{"formula": "Zn3Se2Te", "sg": "I-4m2", "case": "under uniaxial strain of +3% in the [100] direction", "xc": "HSE06+BSE", "median energy of optical excitations [eV]": 4.733}
{"formula": "M'-lutetium tantalate", "sg": "P2/c", "xc": "HSE06", "remark": "doubtful: the result may have an error that comes from the set-up or the analysis", "median energy of optical excitations [eV]": 10.63}
{"formula": "Na3SF", "sg": "Pm-3m", "xc": "r²SCAN", "median energy of optical excitations [eV]": 7.286}
{"formula": "Y3GaO6", "sg": "Cmc21", "case": "at 2.5 GPa", "xc": "r²SCAN", "median energy of optical excitations [eV]": 9.819}
{"formula": "Ge2SSeTe2", "sg": "P2", "xc": "PBEsol", "median energy of optical excitations [eV]": 3.398}
{"formula": "Ba3Mg2Cu2As4", "sg": "P-3m1", "xc": "PBEsol", "median energy of optical excitations [eV]": 2.881}
{"formula": "Cd3S2Se", "sg": "Cc", "xc": "PBEsol", "median energy of optical excitations [eV]": 5.088}
{"formula": "HfPtS3Te", "sg": "P3m1", "case": "under uniaxial strain of +4.5% in the [0001] direction", "xc": "LDA", "median energy of optical excitations [eV]": 2.573, "E(ε) − E(0) [meV/atom]": 2.672, "uniaxial stress (tension positive) [GPa]": 0.986}
{"formula": "SrSnH6", "sg": "R-3", "xc": "r²SCAN-L", "median energy of optical excitations [eV]": 6.018}